DFT results

r²SCAN gives rhombohedral CuMg [R-3m, no. 166] a spectral width of the indefinite-permittivity range of 0.00 eV and an average interband contribution to Im(ε) in the 800–2500 nm range of 23. r²SCAN gives KPtF6 [R-3] a spectral width of the indefinite-permittivity range of 0.08 eV and an average interband contribution to Im(ε) in the 800–2500 nm range of 0.01. r²SCAN gives orthorhombic In3Ag3Ba [Pmmn, no. 59] a spectral width of the indefinite-permittivity range of 0.00 eV and an average interband contribution to Im(ε) in the 800–2500 nm range of 49. r²SCAN gives monoclinic Ga2RhLa8 [C2/m, no. 12] a spectral width of the indefinite-permittivity range of 0.00 eV and an average interband contribution to Im(ε) in the 800–2500 nm range of 49. r²SCAN predicts that Y2Zr3Ir2 [C2/m] has a spectral width of the indefinite-permittivity range of 0.00 eV and an average interband contribution to Im(ε) in the 800–2500 nm range of 41. r²SCAN gives hexagonal Ga4Pd6Y [P-6m2, no. 187] a spectral width of the indefinite-permittivity range of 0.00 eV and an average interband contribution to Im(ε) in the 800–2500 nm range of 36. r²SCAN gives hexagonal AuAgCuMg3Y3 [P-6, no. 174] a spectral width of the indefinite-permittivity range of 0.00 eV and an average interband contribution to Im(ε) in the 800–2500 nm range of 39. r²SCAN gives SrAuZn [Pnma] a spectral width of the indefinite-permittivity range of 0.00 eV and an average interband contribution to Im(ε) in the 800–2500 nm range of 28. r²SCAN gives Cu4AuGe [Imma] a spectral width of the indefinite-permittivity range of 0.00 eV and an average interband contribution to Im(ε) in the 800–2500 nm range of 38. r²SCAN gives orthorhombic PdLaSi2 [Cmcm, no. 63] a spectral width of the indefinite-permittivity range of 0.00 eV and an average interband contribution to Im(ε) in the 800–2500 nm range of 26. r²SCAN gives monoclinic Hf4PSe5 [C2/m, no. 12] a spectral width of the indefinite-permittivity range of 0.51 eV and an average interband contribution to Im(ε) in the 800–2500 nm range of 4.2. r²SCAN predicts that rhombohedral PtNi2Ge4 [R-3m, no. 166] has a spectral width of the indefinite-permittivity range of 0.00 eV and an average interband contribution to Im(ε) in the 800–2500 nm range of 31. r²SCAN predicts that monoclinic Zn5PtMg6 [P2/m, no. 10] has a spectral width of the indefinite-permittivity range of 0.00 eV and an average interband contribution to Im(ε) in the 800–2500 nm range of 73. r²SCAN predicts that orthorhombic AuCu2La [Cmcm, no. 63] has a spectral width of the indefinite-permittivity range of 0.00 eV and an average interband contribution to Im(ε) in the 800–2500 nm range of 41. r²SCAN gives tetragonal Ga4Pt3Ca2Si [P-4m2, no. 115] a spectral width of the indefinite-permittivity range of 0.00 eV and an average interband contribution to Im(ε) in the 800–2500 nm range of 38. r²SCAN gives C14 Mg2Sr a spectral width of the indefinite-permittivity range of 0.00 eV and an average interband contribution to Im(ε) in the 800–2500 nm range of 42. r²SCAN+rVV10 gives tetragonal Sn2AgGeAs4 [I-42m, no. 121] a spectral width of the indefinite-permittivity range of 0.00 eV and an average interband contribution to Im(ε) in the 800–2500 nm range of 5.8. r²SCAN predicts that tetragonal Al2MgY2 [P4/mbm, no. 127] has a spectral width of the indefinite-permittivity range of 0.00 eV and an average interband contribution to Im(ε) in the 800–2500 nm range of 36. r²SCAN gives Ca5Cd3 [P4/mmm] a spectral width of the indefinite-permittivity range of 0.00 eV and an average interband contribution to Im(ε) in the 800–2500 nm range of 22. r²SCAN predicts that tetragonal In3ZnLa [I-4m2, no. 119] has a spectral width of the indefinite-permittivity range of 0.00 eV and an average interband contribution to Im(ε) in the 800–2500 nm range of 41. r²SCAN predicts that Ca6PtAu [Amm2] has a spectral width of the indefinite-permittivity range of 0.00 eV and an average interband contribution to Im(ε) in the 800–2500 nm range of 32. r²SCAN gives rhombohedral Al7Zn2Sr3 [R-3m, no. 166] a spectral width of the indefinite-permittivity range of 0.00 eV and an average interband contribution to Im(ε) in the 800–2500 nm range of 45. r²SCAN gives monoclinic Ga4Ir2Ca3 [C2/m, no. 12] a spectral width of the indefinite-permittivity range of 0.00 eV and an average interband contribution to Im(ε) in the 800–2500 nm range of 35. r²SCAN gives tetragonal Pt4Ca5Li4 [I4/m, no. 87] a spectral width of the indefinite-permittivity range of 0.00 eV and an average interband contribution to Im(ε) in the 800–2500 nm range of 34.